Computed values

When HgCr2O4 (Fd-3m) is calculated with r2SCAN+U, the electron effective mass for density of states calculations is 0.19 mₑ, the closest approach in energy of the next band to the lowest conduction band in the vicinity of the CBM is 1.88 eV, the lightest principal electron mass is 0.32 mₑ, the heaviest principal electron mass is 0.32 mₑ, the splitting between the lowest and next conduction bands at the conduction band minimum is 1.96 eV and the m*_DOS,h is 16.74 mₑ.
We ran r2SCAN+rVV10 on BiBr₆Cs₂In (R3̄) and found that its electron effective mass for density of states calculations is 0.74 mₑ, its lightest principal electron mass is 0.39 mₑ, its heaviest principal electron mass is 0.43 mₑ, its splitting between the lowest and next conduction bands at the conduction band minimum is 0.03 eV, its m*_DOS,h is 0.12 mₑ and its smallest principal effective mass of holes is 0.12 mₑ.
When defect chalcopyrite Ga₂HgS₄ is calculated with r2SCAN+rVV10, the electron effective mass for density of states calculations is 0.22 mₑ, the lightest principal electron mass is 0.20 mₑ, the heaviest principal electron mass is 0.29 mₑ, the splitting between the lowest and next conduction bands at the conduction band minimum is 1.84 eV, the m*_DOS,h is 2.18 mₑ and the smallest principal effective mass of holes is 1.01 mₑ.
When In3AsTe2Br2 (P3m1) is calculated with r2SCAN+rVV10, the electron effective mass for density of states calculations is 0.17 mₑ, the lightest principal electron mass is 0.10 mₑ, the heaviest principal electron mass is 0.59 mₑ, the splitting between the lowest and next conduction bands at the conduction band minimum is 0.66 eV, the m*_DOS,h is 1.79 mₑ and the smallest principal effective mass of holes is 0.64 mₑ.
We ran r2SCAN+rVV10 on IPPt (F4̄3m) and found that its electron effective mass for density of states calculations is 0.599 mₑ, its lightest principal electron mass is 0.30 mₑ, its heaviest principal electron mass is 0.297 mₑ, its splitting between the lowest and next conduction bands at the conduction band minimum is 1.11 eV, its m*_DOS,h is 3.964 mₑ and its smallest principal effective mass of holes is 0.942 mₑ.
When Mn₃S₂Se (I4/mmm) is calculated with r2SCAN+rVV10, the electron effective mass for density of states calculations is 3.43 mₑ, the lightest principal electron mass is 1.45 mₑ, the heaviest principal electron mass is 1.56 mₑ, the splitting between the lowest and next conduction bands at the conduction band minimum is 0.48 eV, the m*_DOS,h is 0.50 mₑ and the smallest principal effective mass of holes is 0.28 mₑ.
We ran r2SCAN+rVV10 on stannite-type Cu₂MnS₄Sn and found that its electron effective mass for density of states calculations is 0.22 mₑ, its lightest principal electron mass is 0.25 mₑ, its heaviest principal electron mass is 0.26 mₑ, its splitting between the lowest and next conduction bands at the conduction band minimum is 1.34 eV, its m*_DOS,h is 1.97 mₑ and its smallest principal effective mass of holes is 1.09 mₑ.
We ran r2SCAN on HgI₄Zn (C2/c) and found that its electron effective mass for density of states calculations is 0.31 mₑ, its lightest principal electron mass is 0.27 mₑ, its heaviest principal electron mass is 0.44 mₑ, its splitting between the lowest and next conduction bands at the conduction band minimum is 0.21 eV, its m*_DOS,h is 3.54 mₑ and its smallest principal effective mass of holes is 1.33 mₑ.
We ran r2SCAN+rVV10 on TlSe-type InS₂Tl (I4/mcm) and found that its electron effective mass for density of states calculations is 0.42 mₑ, its lightest principal electron mass is 0.27 mₑ, its heaviest principal electron mass is 0.55 mₑ, its splitting between the lowest and next conduction bands at the conduction band minimum is 2.10 eV, its m*_DOS,h is 0.69 mₑ and its smallest principal effective mass of holes is 0.43 mₑ.
We ran r2SCAN on O₆SbSr₂Ta (P2₁/c) and found that its electron effective mass for density of states calculations is 0.55 mₑ, its lightest principal electron mass is 0.48 mₑ, its heaviest principal electron mass is 0.78 mₑ, its splitting between the lowest and next conduction bands at the conduction band minimum is 0.15 eV, its m*_DOS,h is 0.76 mₑ and its smallest principal effective mass of holes is 0.37 mₑ.
When Si12O23 (P21) is calculated with r2SCAN, the electron effective mass for density of states calculations is 0.93 mₑ, the lightest principal electron mass is 0.34 mₑ, the splitting between the lowest and next conduction bands at the conduction band minimum is 0.13 eV, the m*_DOS,h is 1.15 mₑ, the smallest principal effective mass of holes is 0.38 mₑ and the vertical energy spacing from the valence band edge to the next band below is 1.18 eV.
When I₅InPb (P4/n) is calculated with r2SCAN+rVV10, the electron effective mass for density of states calculations is 1.58 mₑ, the lightest principal electron mass is 0.79 mₑ, the heaviest principal electron mass is 1.22 mₑ, the splitting between the lowest and next conduction bands at the conduction band minimum is 0.58 eV, the m*_DOS,h is 3.14 mₑ and the smallest principal effective mass of holes is 0.15 mₑ.
We ran r2SCAN+D4 on HgPtO2 (C2/m) and found that its electron effective mass for density of states calculations is 1.74 mₑ, its closest approach in energy of the next band to the lowest conduction band in the vicinity of the CBM is 2.76 eV, its lightest principal electron mass is 0.78 mₑ, its heaviest principal electron mass is 1.47 mₑ, its splitting between the lowest and next conduction bands at the conduction band minimum is 3.02 eV and its m*_DOS,h is 6.29 mₑ.
When SnI2 (Pmmn) is calculated with r2SCAN, the electron effective mass for density of states calculations is 1.56 mₑ, the lightest principal electron mass is 0.08 mₑ, the heaviest principal electron mass is 6.18 mₑ, the splitting between the lowest and next conduction bands at the conduction band minimum is 0.00 eV, the m*_DOS,h is 1.37 mₑ and the smallest principal effective mass of holes is 0.22 mₑ.
When PtSe₂ (P6₃mc) is calculated with r2SCAN+rVV10, the electron effective mass for density of states calculations is 0.73 mₑ, the lightest principal electron mass is 0.21 mₑ, the heaviest principal electron mass is 0.24 mₑ, the splitting between the lowest and next conduction bands at the conduction band minimum is 1.25 eV, the m*_DOS,h is 1.47 mₑ and the smallest principal effective mass of holes is 0.37 mₑ.
When CuFe₂GaTe₄ (I4̄2m) is calculated with r2SCAN+rVV10, the electron effective mass for density of states calculations is 0.78 mₑ, the lightest principal electron mass is 0.88 mₑ, the heaviest principal electron mass is 0.98 mₑ, the splitting between the lowest and next conduction bands at the conduction band minimum is 1.34 eV, the m*_DOS,h is 3.41 mₑ and the smallest principal effective mass of holes is 0.82 mₑ.
We ran r2SCAN on MoTe3SeI (P-1) and found that its electron effective mass for density of states calculations is 0.93 mₑ, its lightest principal electron mass is 0.21 mₑ, its heaviest principal electron mass is 1.20 mₑ, its splitting between the lowest and next conduction bands at the conduction band minimum is 0.90 eV, its m*_DOS,h is 2.11 mₑ and its smallest principal effective mass of holes is 0.79 mₑ.
When Li₂O₇SrTa₂ (I4/mmm) is calculated with r2SCAN, the electron effective mass for density of states calculations is 1.18 mₑ, the lightest principal electron mass is 0.31 mₑ, the splitting between the lowest and next conduction bands at the conduction band minimum is 0.12 eV, the m*_DOS,h is 3.59 mₑ, the smallest principal effective mass of holes is 2.18 mₑ and the m_h* along the heaviest direction is 3.88 mₑ.
We ran r2SCAN on N₄Si₂W (R3m) and found that its electron effective mass for density of states calculations is 1.98 mₑ, its lightest principal electron mass is 0.34 mₑ, its splitting between the lowest and next conduction bands at the conduction band minimum is 2.81 eV, its m*_DOS,h is 1.06 mₑ, its smallest principal effective mass of holes is 0.92 mₑ and its m_h* along the heaviest direction is 1.65 mₑ.
We ran r2SCAN on Li₈O₆Pb (R3̄) and found that its electron effective mass for density of states calculations is 0.75 mₑ, its lightest principal electron mass is 0.69 mₑ, its heaviest principal electron mass is 0.83 mₑ, its splitting between the lowest and next conduction bands at the conduction band minimum is 4.84 eV, its m*_DOS,h is 10.08 mₑ and its smallest principal effective mass of holes is 1.99 mₑ.
We ran r2SCAN+rVV10 on Ba4Bi2O (I4mm) and found that its electron effective mass for density of states calculations is 0.28 mₑ, its lightest principal electron mass is 0.18 mₑ, its heaviest principal electron mass is 0.89 mₑ, its splitting between the lowest and next conduction bands at the conduction band minimum is 0.36 eV, its m*_DOS,h is 0.85 mₑ and its smallest principal effective mass of holes is 0.22 mₑ.
We ran r2SCAN+rVV10 on RbBaP (F-43m) and found that its electron effective mass for density of states calculations is 0.42 mₑ, its lightest principal electron mass is 0.43 mₑ, its heaviest principal electron mass is 0.43 mₑ, its splitting between the lowest and next conduction bands at the conduction band minimum is 1.18 eV, its m*_DOS,h is 7.23 mₑ and its smallest principal effective mass of holes is 1.64 mₑ.
When Cr₂FeSe₄ (C2/m) is calculated with r2SCAN, the electron effective mass for density of states calculations is 11.84 mₑ, the lightest principal electron mass is 5.28 mₑ, the heaviest principal electron mass is 33.35 mₑ, the splitting between the lowest and next conduction bands at the conduction band minimum is 0.19 eV, the m*_DOS,h is 3.39 mₑ and the smallest principal effective mass of holes is 1.16 mₑ.
When AgPSr (P6₃/mmc) is calculated with r2SCAN+rVV10, the electron effective mass for density of states calculations is 2.14 mₑ, the lightest principal electron mass is 0.40 mₑ, the heaviest principal electron mass is 1.92 mₑ, the splitting between the lowest and next conduction bands at the conduction band minimum is 0.11 eV, the m*_DOS,h is 0.39 mₑ and the smallest principal effective mass of holes is 0.14 mₑ.